DFT results

Formula, Space group, System, Theory, Result
Cs3TlCr2Br9, P-3m1, -, r²SCAN+U+rVV10, E above hull 45 meV atom⁻¹; total density of states (TDOS) at E_F 0.07 per eV per atom; bare Sommerfeld coefficient 2.6 mJ/(mol K²); ρ 4.78 g cm⁻³; formation energy with SOC -1.401 eV atom⁻¹
hexagonal InScSe2, No. 194, -, "PBEsol, harmonic, at constant volume", "constant-volume heat capacity at 298 K (PBEsol, harmonic approximation) 96.0 J/(mol K)"
hexagonal Ga3Ru2Sr, No. 191, -, PBEsol+DMFT, electronic heat capacity coefficient 11.856 mJ/(mol K²)
monoclinic RhCoAs2(010) surface, No. 11, film 5.3 angstroms in thickness, PBEsol+DMFT, electronic heat capacity coefficient 8.888 mJ/(mol K²)
Sr2Ag4Zn3Ga, P-4m2, -, r2SCAN, E above hull 59 meV atom⁻¹; cohesive energy per atom 2.46 eV atom⁻¹; total density of states (TDOS) at E_F 0.41 per eV per atom; bare Sommerfeld coefficient 9.7 mJ/(mol K²); ρ 6.66 g cm⁻³
rhombohedral magnesium hafnate (MgHfO3), No. 161, -, harmonic phonons in HSE06 (as a correction to r²SCAN's), "vibrational contribution to the entropy at T = 298 K at the HSE06 level 88.5 J/(mol K); heat capacity at 298 K in the harmonic approximation (HSE06) 94.5 J/(mol K); first phononic band gap edge ratio ω_top/ω_bottom from HSE06 (1 when there is no gap) 1.33; ω_max(Γ) (HSE06, no LO-TO splitting) 767 cm-1; frequency of the most unstable phonon mode in HSE06 (negative, or 0 if all modes are stable) 0 cm-1; lowest HSE06 optical phonon frequency at Γ (negative if imaginary) 160 cm-1"
orthorhombic Zn5Ru, No. 71, element: Zn, "r²SCAN, harmonic, at constant volume", harmonic heat capacity at 298 K by r2SCAN 142.2 J/(mol K)
TiW2, P-3m1, -, PBEsol+DMFT, electronic heat capacity coefficient 8.943 mJ/(mol K²)
monoclinic Pt2LaSr, No. 11, -, r2SCAN, E above hull 0.0 meV atom⁻¹; cohesive energy per atom 5.38 eV atom⁻¹; total density of states (TDOS) at E_F 0.48 per eV per atom; bare Sommerfeld coefficient 4.52 mJ/(mol K²); ρ 9.87 g cm⁻³; formation energy with SOC -1.054 eV atom⁻¹
hexagonal SnCoTh, No. 189, -, r2SCAN, E above hull 0.0 meV atom⁻¹; cohesive energy per atom 5.08 eV atom⁻¹; total density of states (TDOS) at E_F 0.27 per eV per atom; bare Sommerfeld coefficient 1.89 mJ/(mol K²); ρ 10.8 g cm⁻³; formation energy with SOC -0.447 eV atom⁻¹
SrZnO2, P3121, -, r2SCAN, phonon contribution to the entropy (T = 50 K) 11.6 J/(mol K); phonon contribution to the entropy (T = 100 K) 33.6 J/(mol K); phonon contribution to the entropy (T = 200 K) 74.8 J/(mol K); phonon contribution to the entropy (T = 298 K) 106.4 J/(mol K); phonon contribution to the entropy (T = 600 K) 170.0 J/(mol K); phonon contribution to the entropy (T = 1000 K) 219.2 J/(mol K)
orthorhombic In3Pt4La2, No. 64, -, r2SCAN, E above hull 31 meV atom⁻¹; cohesive energy per atom 5.14 eV atom⁻¹; total density of states (TDOS) at E_F 0.50 per eV per atom; bare Sommerfeld coefficient 10.71 mJ/(mol K²); ρ 12.01 g cm⁻³; formation energy with SOC -0.919 eV atom⁻¹